DFT results

BrH2O6RbSe2Zn (space group P2/c), conduction-band electrons | HSE06 with spin–orbit coupling | 600 K Seebeck coefficient when doped to 1e+18 carriers per cubic centimeter: -614 uV/K | 600 K Seebeck coefficient when doped to 1e+19 carriers per cubic centimeter: -417 uV/K | 600 K Seebeck coefficient when doped to 1e+20 carriers per cubic centimeter: -229 uV/K | 600 K Seebeck coefficient when doped to 1e+21 carriers per cubic centimeter: -95 uV/K
S4SeZn5 (space group P3m1), p-type conduction | HSE06 with spin–orbit coupling | 600 K Seebeck coefficient when doped to 1e+18 carriers per cubic centimeter: 483 uV/K | 600 K Seebeck coefficient when doped to 1e+19 carriers per cubic centimeter: 290 uV/K | 600 K Seebeck coefficient when doped to 1e+20 carriers per cubic centimeter: 137 uV/K | 600 K Seebeck coefficient when doped to 1e+21 carriers per cubic centimeter: 48 uV/K
Lu2Zr2O7 (space group C2/m), electrons | HSE06 with spin–orbit coupling | 600 K Seebeck coefficient when doped to 1e+18 carriers per cubic centimeter: -492 uV/K | 600 K Seebeck coefficient when doped to 1e+19 carriers per cubic centimeter: -297 uV/K | 600 K Seebeck coefficient when doped to 1e+20 carriers per cubic centimeter: -123 uV/K
rhombohedral Ba2BiO6Sb, conduction-band electrons | r2SCAN with spin–orbit coupling | 600 K Seebeck coefficient when doped to 1e+18 carriers per cubic centimeter: -582 uV/K | 600 K Seebeck coefficient when doped to 1e+19 carriers per cubic centimeter: -385 uV/K | 600 K Seebeck coefficient when doped to 1e+20 carriers per cubic centimeter: -202 uV/K | 600 K Seebeck coefficient when doped to 1e+21 carriers per cubic centimeter: -77 uV/K
AgAlO2 (space group Pna21), electrons | HSE06 with spin–orbit coupling | 600 K Seebeck coefficient when doped to 1e+18 carriers per cubic centimeter: -464 uV/K | 600 K Seebeck coefficient when doped to 1e+19 carriers per cubic centimeter: -269 uV/K | 600 K Seebeck coefficient when doped to 1e+20 carriers per cubic centimeter: -104 uV/K
AuF4K (space group I4/mcm), p-type conduction | r2SCAN with spin–orbit coupling (remark: The holes are so heavy that they may hop rather than move in bands, which the calculation assumes) | 600 K Seebeck coefficient when doped to 1e+18 carriers per cubic centimeter: 842 uV/K | 600 K Seebeck coefficient when doped to 1e+19 carriers per cubic centimeter: 644 uV/K | 600 K Seebeck coefficient when doped to 1e+20 carriers per cubic centimeter: 445 uV/K | 600 K Seebeck coefficient when doped to 1e+21 carriers per cubic centimeter: 244 uV/K
AgInTe2 (space group Pna21), p-type conduction | HSE06 with spin–orbit coupling | 600 K Seebeck coefficient when doped to 1e+18 carriers per cubic centimeter: 542 uV/K | 600 K Seebeck coefficient when doped to 1e+19 carriers per cubic centimeter: 347 uV/K | 600 K Seebeck coefficient when doped to 1e+20 carriers per cubic centimeter: 171 uV/K | 600 K Seebeck coefficient when doped to 1e+21 carriers per cubic centimeter: 46 uV/K
Au2Si2Th (space group I4/mmm), p-type conduction | r2SCAN with spin–orbit coupling (remark: The undoped crystal's own electrons and holes change the coefficient by 10 μV/K or more up to 10²¹ per cm³ at 300 K, up to 10²¹ at 600 K and up to 10²¹ at 900 K, and the second set's often at heavier doping and lower temperature too. Those values, of which some even have their sign reversed, hang on the overlap, and on giving electrons and holes the same relaxation time. r2SCAN can close a real gap) | 600 K Seebeck coefficient when doped to 1e+18 carriers per cubic centimeter: 4 uV/K | 600 K Seebeck coefficient when doped to 1e+19 carriers per cubic centimeter: 4 uV/K | 600 K Seebeck coefficient when doped to 1e+20 carriers per cubic centimeter: 3 uV/K | 600 K Seebeck coefficient when doped to 1e+21 carriers per cubic centimeter: -1 uV/K